MgZr₂TaN₄ (space group P2/m, #10) was studied in r2SCAN, where its mean Bader basin volume (Mg) equals 4.6 Å³, its mean Bader basin volume (Zr) equals 11.1 Å³, its mean Bader basin volume (Ta) equals 11.0 Å³ and its mean Bader basin volume (N) equals 12.9 Å³.
ordered Mg₀.₂₅Cd₀.₅Zn₀.₂₅Se (space group I4̄, #82) was studied in r2SCAN+rVV10, where its mean Bader charge (Mg) equals 1.64 e, its mean Bader charge (Cd) equals 0.81 e, its mean Bader charge (Zn) equals 0.84 e and its mean Bader charge (Se) equals -1.03 e.